rev-vdW-DF2 gives 3R-molybdenum(IV) selenide a conventional cell volume (hexagonal axes) of 184.4 Å³ and a number of atoms in the cell of 9. DFT (r2SCAN) predicts that CuMg2AlSe4 in I-42m has a conventional cell volume (16 atoms) of 382.2 Å³ and a volume per atom of 23.89 Å³. DFT (PBEsol) predicts that Zn2GdGe2 in No. 139 has a conventional cell volume (10 atoms) of 183.0 Å³. PET-OMat-S (machine-learned potential) predicts that InAg2CuBa in No. 107 has a conventional cell volume (10 atoms) of 251.0 Å³ and a volume per atom of 25.10 Å³. PBEsol+U gives BaSbBiO6 in No. 149 a conventional cell volume (Z = 1) of 148.8 Å³. HSE06+D3 gives NbNaS2 in No. 194 a conventional cell volume of 133.6 Å³ and a number of atoms in the cell of 8. WC gives Nb4GeC3 in No. 215 a conventional cell volume (Z = 1) of 129.3 Å³. DFT (PBE) predicts that ordered Hf0.5Ti0.5O2 in No. 14 has a conventional cell volume (12 atoms) of 141.2 Å³.